Cu2InAlSe4 (I-42m) by r2SCAN with spin–orbit coupling (remark: The undoped crystal's own electrons and holes change the coefficient by 10 μV/K or more up to 10¹⁹ per cm³ at 600 K and up to 10¹⁹ at 900 K, and the second set's often at heavier doping and lower temperature too. Those values, of which some even have their sign reversed, hang on the gap, and on giving electrons and holes the same relaxation time. r2SCAN usually makes a gap too narrow. HSE06 gives these bands a gap of 1.14 eV) -> intrinsic σ/τ at room temperature 0.00055 ×10¹⁸ per Ω m s, intrinsic σ/τ at 600 K 0.086 ×10¹⁸ per Ω m s, intrinsic σ/τ at 900 K 0.58 ×10¹⁸ per Ω m s
monoclinic SnP<sub>4</sub> (P2<sub>1</sub>/c) by r2SCAN with spin–orbit coupling (remark: The undoped crystal's own electrons and holes change the coefficient by 10 μV/K or more up to 10²⁰ per cm³ at 300 K, up to 10²⁰ at 600 K and up to 10²¹ at 900 K, and the second set's often at heavier doping and lower temperature too. Those values, of which some even have their sign reversed, hang on the overlap, and on giving electrons and holes the same relaxation time. r2SCAN can close a real gap. HSE06 gives these bands no gap) -> lowest principal conductivity over scattering time at room temperature without doping 21 ×10¹⁸ per Ω m s, lowest principal conductivity over scattering time at 600 K without doping 25 ×10¹⁸ per Ω m s, lowest principal conductivity over scattering time at 900 K without doping 31 ×10¹⁸ per Ω m s